First-principles data

DFT (LDA) predicts that Ni5Sc4Ca (110) (P4/mmm) (9.0 Å thick) has a density of states within about 0.2 eV of the Fermi energy of 0.671 states/eV per atom.
AM05 gives GaZnCoPt (F-43m) (remark: not the ground state) a density of states within about 0.2 eV of the Fermi energy of 0.509 states/eV per atom, a mean Fermi velocity ⟨vF⟩ of 4.106 10⁵ m/s, a spin polarisation in the vicinity of the Fermi level of 34.33 % and a maximum site-projected spin moment of 0.383 μB.
DFT (LDA) predicts that Ba3Si5 (P-62m) (same cell size and shape as Sr3Si5) has a density of states within about 0.2 eV of the Fermi energy of 0.350 states/eV per atom.
WC gives Bi2GaIn (P-4m2) a density of states within about 0.2 eV of the Fermi energy of 0.131 states/eV per atom.